DFT results

When monoclinic Na₂Hf₂SnTe₆ (space group No. 12) is calculated with r2SCAN+rVV10, the unit cell volume is 690.4 Å³, the number of atoms in the cell is 22 and the volume per atom is 31.38 Å³.